First-principles data

Within r2SCAN+rVV10, RbNdSnBr₆ [#149] is found to have an energy spacing of the two uppermost valence bands of 1.10 eV.
MnSc₂HfSe₆ [#148] was studied in r2SCAN+rVV10, where its atomic volume equals 23.6 Å^3/atom.
Within DFT-LDA, the Ge₂Si₂C (010) surface [#8] (thickness t = 7.2 Å) is found to have a conduction band minimum below the vacuum level of 4.91 eV.
F on Se's site in YScSe3 [C2/m] (site 4i at 0.25 0 0.74, in the growth that favours it most) was studied in r2SCAN+rVV10 with HSE06 band edges, where its defect formation energy E^f for a mid-gap Fermi level equals 0.43 eV.
Within DFT (r2SCAN), Ca₄Ga₃Si [#25] is found to have a minimum Ga–Ga interatomic distance of 2.53 Å, a first-neighbor distance r(Ga–Si) of 2.56 Å, a first-neighbor distance r(Ca–Si) of 3.15 Å and a first-neighbor distance r(Ca–Ga) of 3.16 Å.
MgAlIO₆ [#102] was studied in DFT (r2SCAN), where its crystallographic density Dx equals 5.00 g/cm^3, its formation energy with respect to competing phases equals 11 meV/atom and its cohesive energy equals 4.40 eV per atom.
InAlTe₂ [#8] (+3% strain applied along the [100] axis) was studied in hybrid DFT (HSE06), where its calculated minimum vertical band gap equals 1.007 eV, its strain energy equals 3.528 meV/atom and its applied uniaxial stress (σ > 0 for tension) equals 1.161 GPa.
MoP (10-11) [P-6m2]/Ni₃Se₂ (10-11) [R32] was studied in r2SCAN+rVV10, where its interface separation energy equals 2.51 J m-2, its shortest interfacial contact distance equals 2.18 Å and its CPD equals -0.42 eV.
Mg₃NF₃ (100) [Pm-3m]/Cu₂O (110) [Pn-3m] was studied in r2SCAN+rVV10, where its interface separation energy equals 1.57 J m-2, its shortest interfacial contact distance equals 1.87 Å and its interface dipole equals -1.79 eV.
Within DFT (r2SCAN), CaY₂Ag₂ [#127] is found to have an EFG tensor eigenvalue Vzz for Ag of -6.52 ×10²¹ V/m² and a quadrupole asymmetry parameter for silver of 0.76.
AgCu₃Mn₄O₁₂ [#204] was studied in r2SCAN+U, where its total magnetic moment per atom equals 0.40 μ_B/atom.
Within r2SCAN with spin–orbit coupling, hole carriers in magnesium gallate (MgGa₂O₄) [#91] is found to have a maximum PF/τ at 300 K of 22 ×10¹⁰ W/(m K² s), a maximum PF/τ at 600 K of 38 ×10¹⁰ W/(m K² s) and a maximum PF/τ at 900 K of 41 ×10¹⁰ W/(m K² s).